First-principles data

1. ScAu8Zn4 [I4/mmm]: r²SCAN R(450 nm) 65 %, R(550 nm) 67 %, R(633 nm) 74 %, R(650 nm) 75 %
2. GeSb$_{4}$Se$_{4}$ [P-3m1, #164]: r2SCAN+rVV10 R(450 nm) 61 %, R(550 nm) 63 %, R(633 nm) 60 %, R(650 nm) 60 %
3. RhPtZn$_{2}$ [Fm-3m, #225]: r²SCAN R(450 nm) 46 %, R(550 nm) 56 %, R(633 nm) 56 %, R(650 nm) 55 %
4. CoCu$_{3}$Be$_{4}$ [P4/mmm, #123]: r²SCAN R(450 nm) 61 %, R(550 nm) 71 %, R(633 nm) 74 %, R(650 nm) 75 %